Calculations on Mg₃CuAl₃Si₂ (space group P6̄2m) with r²SCAN yield a CIELAB lightness L* of 81, an a* (CIELAB colour) of 7, a CIE 1976 b* coordinate of -5 and a CIE 1976 a,b chroma of 9.